compound & symmetry & theory & result \\
\hline
Cd1 Gd1 Pd1 & P$\bar{6}$2m, no. 189 & DFT (PBE) & unit cell volume (9 atoms) 202.6 Å³ \\
tantalum pentoxide & Cmmm, no. 65 & r2SCAN+rVV10 & cell volume V (Z = 2) 193.2 Å³; volume per atom 13.80 Å³ \\
B1 N1 Sc3 & Imm2, no. 44 & r2SCAN meta-GGA & unit cell volume (Z = 2) 158.0 Å³ \\
K1 O2 Yb1 & P6$_{3}$/mmc, no. 194 & DFT-LDA & unit-cell volume 115.9 Å³; number of atoms in the cell 8 \\
Hg1 I4 Pb2 & C2/m, no. 12 & DFT (PBEsol) & volume of the conventional unit cell (14 atoms) 656.9 Å³ \\
C$_{8}$H$_{17}$N$_{3}$O$_{4}$S$_{2}$ & P2$_{1}$, no. 4 & r2SCAN+rVV10 & unit cell volume 610.6 Å³; number of formula units Z 2 \\
O5 Sn1 W1 & Cm, no. 8 & r2SCAN meta-GGA & unit cell volume (Z = 6) 536.6 Å³; volume per atom 12.78 Å³ \\
Hf2N2O & P21/m & r2SCAN meta-GGA & conventional cell volume (10 atoms) 124.3 Å³; volume per atom 12.43 Å³ \\
rock-salt CaO & Fm-3m & r2SCAN meta-GGA & unit cell volume 110.0 Å³; number of atoms in the cell 8 \\
Hg5 Se1 Sn1 Te5 & Pm, no. 6 & PET-OMat-S (machine-learned potential) & cell volume V (12 atoms) 374.6 Å³ \\
Li5Mn4Ga5CrTe15 & Cm & r2SCAN meta-GGA & cell volume (Z = 2) 1825 Å³ \\
wurtz-stannite AgCd$_{2}$GaS$_{4}$ & - & PET-MAD-S 1.6 (machine-learned potential) & unit cell volume (Z = 2) 375.0 Å³ \\